Task: estimate the r2SCAN result for Na6OsO6 in R-3.
Answer: B/G 1.40, longitudinal elastic wave velocity (v_l) 4.77 km/s, transverse wave speed c_T 2.88 km/s, average speed of sound 3.19 km/s, Θ_D 407 K and glass limit of κ_lat 1.1 W/(m·K)

Q: What does r2SCAN give for Sr3V2O3S4 in P6_3?
A: The B/G is 2.70, the longitudinal elastic wave velocity (v_l) is 4.63 km/s, the transverse wave speed c_T is 2.31 km/s, the average speed of sound is 2.59 km/s, the Θ_D is 284 K and the glass limit of κ_lat is 0.70 W/(m·K).

Q: What does r²SCAN+U give for FeTi3Sn2(PO4)6 in P1?
A: The B/G is 1.31, the longitudinal elastic wave velocity (v_l) is 5.37 km/s, the transverse wave speed c_T is 3.30 km/s, the average speed of sound is 3.65 km/s, the Θ_D is 460 K and the glass limit of κ_lat is 1.2 W/(m·K).

Task: estimate the r2SCAN result for La3ZnN3 in P4/mmm (remark: metallic, and in good metals electrons carry most of the heat).
Answer: B/G 1.81, longitudinal elastic wave velocity (v_l) 5.37 km/s, transverse wave speed c_T 3.03 km/s, average speed of sound 3.37 km/s, Θ_D 381 K and glass limit of κ_lat 0.92 W/(m·K)

Task: estimate the r²SCAN+rVV10 result for kermesite (antimony oxysulfide).
Answer: B/G 1.27, longitudinal elastic wave velocity (v_l) 3.28 km/s, transverse wave speed c_T 2.03 km/s, average speed of sound 2.24 km/s, Θ_D 237 K and glass limit of κ_lat 0.52 W/(m·K)

Q: What does r2SCAN give for Sc4MnRu3 in I4/mmm (remark: metallic, and in good metals electrons carry most of the heat)?
A: The B/G is 2.20, the longitudinal elastic wave velocity (v_l) is 5.55 km/s, the transverse wave speed c_T is 2.96 km/s, the average speed of sound is 3.30 km/s, the Θ_D is 383 K and the glass limit of κ_lat is 0.97 W/(m·K).

Q: What does r²SCAN+rVV10 give for C14H8Mn2N2O10 in P2_1/c?
A: The B/G is 1.82, the longitudinal elastic wave velocity (v_l) is 4.67 km/s, the transverse wave speed c_T is 2.63 km/s, the average speed of sound is 2.92 km/s, the Θ_D is 400 K and the glass limit of κ_lat is 1.2 W/(m·K).

Task: estimate the r2SCAN result for HfZrTiNi4As4 in Pm (remark: metallic, and in good metals electrons carry most of the heat).
Answer: B/G 2.00, longitudinal elastic wave velocity (v_l) 5.44 km/s, transverse wave speed c_T 2.98 km/s, average speed of sound 3.32 km/s, Θ_D 397 K and glass limit of κ_lat 1.0 W/(m·K)

Q: What does r2SCAN give for Y2H4S in R-3m?
A: The B/G is 1.39, the longitudinal elastic wave velocity (v_l) is 6.47 km/s, the transverse wave speed c_T is 3.92 km/s, the average speed of sound is 4.33 km/s, the Θ_D is 565 K and the glass limit of κ_lat is 1.5 W/(m·K).

Task: estimate the r2SCAN result for pyrochlore terbium ruthenate.
Answer: B/G 2.20, longitudinal elastic wave velocity (v_l) 6.53 km/s, transverse wave speed c_T 3.47 km/s, average speed of sound 3.88 km/s, Θ_D 505 K and glass limit of κ_lat 1.4 W/(m·K)

Q: What does r2SCAN give for Ti2Cr3Si in P6_3/mmc (remark: metallic, and in good metals electrons carry most of the heat)?
A: The B/G is 2.67, the longitudinal elastic wave velocity (v_l) is 7.15 km/s, the transverse wave speed c_T is 3.57 km/s, the average speed of sound is 4.01 km/s, the Θ_D is 505 K and the glass limit of κ_lat is 1.4 W/(m·K).

Task: estimate the r2SCAN result for Ca4Rh7Sn6 in Im-3m (remark: metallic, and in good metals electrons carry most of the heat).
Answer: B/G 1.88, longitudinal elastic wave velocity (v_l) 4.69 km/s, transverse wave speed c_T 2.61 km/s, average speed of sound 2.91 km/s, Θ_D 320 K and glass limit of κ_lat 0.75 W/(m·K)

Task: estimate the r2SCAN result for Ca3La2Sb3O14 in C2/m (remark: metallic, and in good metals electrons carry most of the heat).
Answer: B/G 1.79, longitudinal elastic wave velocity (v_l) 6.72 km/s, transverse wave speed c_T 3.80 km/s, average speed of sound 4.23 km/s, Θ_D 526 K and glass limit of κ_lat 1.4 W/(m·K)

Task: estimate the r2SCAN result for Y2Pt3AlSi4 in P-4m2 (remark: metallic, and in good metals electrons carry most of the heat).
Answer: B/G 2.92, longitudinal elastic wave velocity (v_l) 5.03 km/s, transverse wave speed c_T 2.44 km/s, average speed of sound 2.74 km/s, Θ_D 316 K and glass limit of κ_lat 0.83 W/(m·K)

Task: estimate the r2SCAN result for MnFeCoSb in F-43m (remark: metallic, and in good metals electrons carry most of the heat).
Answer: B/G 1.91, longitudinal elastic wave velocity (v_l) 5.82 km/s, transverse wave speed c_T 3.23 km/s, average speed of sound 3.60 km/s, Θ_D 455 K and glass limit of κ_lat 1.2 W/(m·K)

Task: estimate the r2SCAN result for CoZn5 in Cmmm (remark: metallic, and in good metals electrons carry most of the heat).
Answer: B/G 2.71, longitudinal elastic wave velocity (v_l) 4.52 km/s, transverse wave speed c_T 2.25 km/s, average speed of sound 2.52 km/s, Θ_D 318 K and glass limit of κ_lat 0.90 W/(m·K)

Task: estimate the r2SCAN result for SrCa2LaRu in P4/mmm (remark: metallic, and in good metals electrons carry most of the heat).
Answer: B/G 2.01, longitudinal elastic wave velocity (v_l) 3.65 km/s, transverse wave speed c_T 2.00 km/s, average speed of sound 2.23 km/s, Θ_D 200 K and glass limit of κ_lat 0.39 W/(m·K)

Task: estimate the r2SCAN result for Mn2TiSe4 in Cm.
Answer: B/G 1.85, longitudinal elastic wave velocity (v_l) 4.09 km/s, transverse wave speed c_T 2.29 km/s, average speed of sound 2.55 km/s, Θ_D 275 K and glass limit of κ_lat 0.63 W/(m·K)

Q: What does r2SCAN give for Fe2MoAl in Fm-3m (remark: metallic, and in good metals electrons carry most of the heat)?
A: The B/G is 1.69, the longitudinal elastic wave velocity (v_l) is 6.13 km/s, the transverse wave speed c_T is 3.53 km/s, the average speed of sound is 3.92 km/s, the Θ_D is 496 K and the glass limit of κ_lat is 1.3 W/(m·K).

Task: estimate the r2SCAN result for discandium carbide in P-3m1 (remark: metallic, and in good metals electrons carry most of the heat).
Answer: B/G 2.38, longitudinal elastic wave velocity (v_l) 6.40 km/s, transverse wave speed c_T 3.32 km/s, average speed of sound 3.72 km/s, Θ_D 422 K and glass limit of κ_lat 1.1 W/(m·K)

Q: What does r²SCAN+U give for alluaudite-type Na2Fe3(PO4)3?
A: The B/G is 2.91, the longitudinal elastic wave velocity (v_l) is 6.72 km/s, the transverse wave speed c_T is 3.26 km/s, the average speed of sound is 3.67 km/s, the Θ_D is 491 K and the glass limit of κ_lat is 1.5 W/(m·K).

Q: What does r²SCAN+rVV10 give for Sn6Te5Se in C2/m?
A: The B/G is 1.53, the longitudinal elastic wave velocity (v_l) is 3.73 km/s, the transverse wave speed c_T is 2.20 km/s, the average speed of sound is 2.44 km/s, the Θ_D is 232 K and the glass limit of κ_lat is 0.46 W/(m·K).

Task: estimate the r²SCAN+U result for erbium iron borate in R32.
Answer: B/G 2.94, longitudinal elastic wave velocity (v_l) 7.49 km/s, transverse wave speed c_T 3.62 km/s, average speed of sound 4.07 km/s, Θ_D 565 K and glass limit of κ_lat 1.8 W/(m·K)

Task: estimate the r2SCAN result for NdFe4Sb12 in Im-3 (remark: metallic, and in good metals electrons carry most of the heat).
Answer: B/G 1.27, longitudinal elastic wave velocity (v_l) 4.46 km/s, transverse wave speed c_T 2.76 km/s, average speed of sound 3.05 km/s, Θ_D 320 K and glass limit of κ_lat 0.69 W/(m·K)